DFT results

revPBE+D3 predicts that rhombohedral CsGeBr3 (R3m) has a volume of 35.8 Å³/atom.

r2SCAN gives Ga in contact with AlP (110) an interface energy of 0.747 J/m².

r²SCAN+rVV10 gives C5H5BrClN (Pca2_1) an energy above hull of 249 meV/atom, a cohesive energy of 4.57 eV/atom and a density of 2.03 g/cm³.

r²SCAN with HSE06 band edges predicts that Zr_Ho in Ho1 O4 Ta1 (C2/c) has an emission width at 300 K (hole capture at charge 0) of 0.66 eV.

r2SCAN gives C7 Mo2 Y5 (Cmmm) an elastic constant (C11) of 345 GPa, an elastic constant (C12) of 76.6 GPa, an elastic constant (C13) of 49.6 GPa, an elastic constant (C22) of 290 GPa, an elastic constant (C23) of 93.3 GPa and an elastic constant (C33) of 271 GPa.

r²SCAN+rVV10 with HSE06 band edges predicts that Ga4GeO8 (001) [C2/m] on a CuFeO2 (01-12) [R-3m] substrate has a valence offset (film less substrate) of -2.38 eV and a conduction offset (film less substrate) of 0.15 eV.

r2SCAN gives Ge3 Hf4 Mo1 (I4/mcm) a field gradient Vzz (Hf) of -5.99 ×10²¹ V/m², a field gradient's asymmetry (Hf) of 0.35, a quadrupole coupling size (Hf) of 488 MHz, a highest NQR line (Hf) of 103 MHz, a field gradient Vzz (Mo) of -7.76 ×10²¹ V/m² and a field gradient's asymmetry (Mo) of 0.00.

PBEsol predicts that Ba2 F6 Mg1 (I4/mmm) has a volume of 14.5 Å³/atom.